DFT results

| formula | space group | method | result |
|---|---|---|---|
| ZnMg$_2$Sc$_2$ | I4/mmm | DFT (r2SCAN) | hyperbolic bandwidth 0.00 eV; average imaginary part of the interband relative permittivity (800–2500 nm) 44 |
| ZnAuSrGe$_2$ | I$\bar{4}$m2 | DFT (r2SCAN) | Fermi-level density of states 0.23 per eV per atom |
| Zn$_3$PdMg$_4$ | P4/mmm | DFT (r2SCAN) | reflectance at a wavelength of 450 nm 79 %; reflectance at a wavelength of 550 nm 84 %; reflectance at a wavelength of 633 nm 84 %; reflectance at a wavelength of 650 nm 84 % |
| zircon-type ZrSiO$_4$ | - | hybrid DFT (HSE06) | net magnetization 0.00 Bohr magnetons per atom |